Simulation summary

Q: What does DFT-PBEsol give for TcRuAl$_{2}$ (#123)?
A: The unit-cell volume (16 atoms) is 217.3 Å³.

Q: What does DFT-PBEsol give for Ti$_{2}$CoCu (#123)?
A: The unit-cell volume is 53.19 Å³ and the number of atoms in the cell is 4.

Task: estimate the DFT-HSE06 result for ilmenite-type zinc metagermanate.
Answer: unit-cell volume (hexagonal axes, Z = 6) 296.5 Å³ and volume per atom 9.883 Å³

Q: What does PBE+D3(BJ) give for Hf$_{2}$S$_{2}$SeTe (#6)?
A: The unit-cell volume is 145.4 Å³, the number of atoms in the cell is 6 and the volume per atom is 24.23 Å³.

Task: estimate the DFT-PBEsol result for CaAuSb (P63mc).
Answer: unit-cell volume (Z = 2) 142.2 Å³ and volume per atom 23.69 Å³

Task: estimate the DFT-PBEsol result for antifluorite Na2S (Fm-3m).
Answer: unit-cell volume 274.2 Å³, number of atoms in the cell 12 and volume per atom 22.85 Å³

Task: estimate the DFT-PBEsol result for CuScW$_{2}$O$_{8}$ (#15).
Answer: unit-cell volume (48 atoms) 539.3 Å³

Q: What does DFT-PBEsol give for sodium hydrogen selenide (#11)?
A: The unit-cell volume (Z = 2) is 112.7 Å³ and the volume per atom is 18.79 Å³.